DFT results

r2SCAN+rVV10 run on BaGdAgS₃ [Cmcm, No. 63] finished: a-axis hole mass mh,a = 0.56 mₑ, mh* (∥ c) = 1.3 mₑ, b-axis hole effective mass = 1.4 mₑ